When monoclinic Rb$_2$PmPuTe$_4$ (#10) is calculated with r²SCAN+rVV10 (remark: 4f levels left out), the energy above hull is 0.0 meV/atom, the density is 5.77 g/cm³ and the net moment without 4f moments is 0.00 μB per formula unit.

When CmWN3 (Ama2) is calculated with r2SCAN, the electrons per atom (filled shells, Cm 6d) is 1.3, the band centre from the valence band top (filled shells, Cm 6d) is -2.98 eV, the electrons per atom (filled shells, Cm 5f) is 7.1, the band centre from the valence band top (filled shells, Cm 5f) is -1.68 eV, the electrons per atom (filled shells, W 5d) is 3.4 and the band centre from the valence band top (filled shells, W 5d) is -4.03 eV.

When a H interstitial defect in monoclinic Cu$_2$In$_2$Te$_3$S (#5) (growth conditions most conducive to defect formation) is calculated with r²SCAN+rVV10 with HSE06 band edges, the formation energy with Fermi level at valence band top (charge +1) is 1.23 eV and the formation energy with Fermi level at valence band top (charge -1) is 2.49 eV.

When monoclinic Cu$_2$Al$_2$Se$_3$Te (#6) is calculated with HSE06+D3(BJ) (remark: doubtful: it includes the strain energy of another functional's geometry), the formation energy is -0.46 eV per atom.

When interstitial Mg in MgSb2O4 (P42/mbc) is calculated with HSE06 (remark: further charges may be stable), the transition level above valence band (+2/+1) is 2.09 eV and the transition level below conduction band (+2/+1) is 1.33 eV.

When triclinic C$_{13}$H$_9$AuCl$_3$N (#2) is calculated with r²SCAN+rVV10, the volume is 11.9 Å³ per atom.

We ran r2SCAN on orthorhombic AlSbO$_4$ (#65) (gap: G0W0, wavelength: 589, thickness: 500) and found that its theoretical Kane energy of the transition across the least direct gap is 0.00 eV.

We ran SevenNet-0+D3(BJ) (machine-learned potential) on SiSbSe3 (R-3) and found that its lowest optical phonon at the zone centre (negative if imaginary) is 32.73 cm⁻¹.